Calculated properties

AgI [P63mc]; full matrix elements in PBEsol, on HSE06's bands; μe from full e–ph matrix elements 130 cm²/(V s)